Calculated properties

crystal	space group	method	average net Bader charge per Sc atom [e]	average net Bader charge per Ru atom [e]	average net Bader charge per Ga atom [e]
Ga2RuSc3	No. 123	r²SCAN	1.45	-1.76	-1.30